Within r2SCAN+rVV10, tetragonal ThAsTe (space group P4/nmm) is found to have a unit-cell volume (Z = 2) of 164.4 Å³.
Within MACE-MPA-0 (machine-learned potential), orthorhombic HfZrNi8As4 (space group Cmmm) is found to have a unit cell volume of 379.0 Å³, a number of formula units Z of 2 and a volume per atom of 13.54 Å³.
trigonal Ge2SbO6 (space group P-31m) was studied in r2SCAN+rVV10, where its unit cell volume (9 atoms) equals 95.76 Å³.
TlZrS2Cl (space group P21/m) was studied in r2SCAN+rVV10, where its conventional cell volume (Z = 2) equals 260.2 Å³.
monoclinic KLi2PO3S (space group Cm) was studied in PBEsol, where its conventional cell volume (Z = 2) equals 223.9 Å³.
Within r²SCAN, Zr2As (space group P-62m) is found to have a unit-cell volume of 179.0 Å³, a number of atoms in the cell of 9 and a volume per atom of 19.89 Å³.
anhydrous copper nitroprusside (FeCuC5N6O) was studied in r²SCAN, where its unit cell volume (28 atoms) equals 546.9 Å³.
Within r²SCAN, tetragonal Li2MgHfO4 (space group I-4m2) is found to have a cell volume V of 156.6 Å³ and a number of formula units Z of 2.
Within HSE06, Cd3HgSe4 (space group R3m) is found to have a cell volume V (hexagonal axes) of 698.7 Å³, a number of atoms in the cell of 24 and a volume per atom of 29.11 Å³.
rhombohedral MgCd2Sn2Se5 (space group R-3m) was studied in PBEsol, where its volume of the unit cell (hexagonal axes, 30 atoms) equals 706.3 Å³.
Within r2SCAN+rVV10, AuTaO4 (space group C2/c) is found to have a volume of the conventional unit cell of 308.9 Å³ and a number of formula units Z of 4.
tetragonal TaMo3Ge4Si4 (space group I4mm) was studied in PBE, where its unit cell volume equals 354.2 Å³ and its number of atoms in the cell equals 24.
Within LDA, Ga2TeSe (space group P-6m2) is found to have a unit cell volume (8 atoms) of 209.2 Å³.
Within r²SCAN, VCo3 (space group Pm-3m) is found to have a volume of the conventional unit cell of 43.32 Å³ and a number of atoms in the cell of 4.
hexagonal Zr6CoRu3Sn6 (space group P-6) was studied in PBEsol, where its unit-cell volume (Z = 1) equals 309.7 Å³.
Within HSE06, LiBO2 (space group P21) is found to have a cell volume V (8 atoms) of 77.12 Å³.